DFT results

- hexagonal Cu4Pr3Ba [#187]: r2SCAN+rVV10 conventional cell volume 220.1 Å³, number of atoms in the cell 8
- tetragonal BaSr5 [#123]: GGA-PBEsol conventional cell volume 313.9 Å³, number of formula units Z 1, volume per atom 52.32 Å³
- triclinic HfMg4Ge3O12 [#2]: GGA-PBEsol conventional cell volume (Z = 1) 195.5 Å³
- cubic CrRb3Te4 [#217]: SOGGA conventional cell volume 620.4 Å³, number of atoms in the cell 16